Simulation summary

formula, symmetry, functional, result
C₂HfZr, "R3̄m, No. 166", DFT (r2SCAN), volume of the conventional unit cell (hexagonal axes) 153.3 Å³; number of formula units Z 3; volume per atom 12.78 Å³
cubic NNb, -, DFT-LDA, volume of the conventional unit cell 82.64 Å³; number of formula units Z 4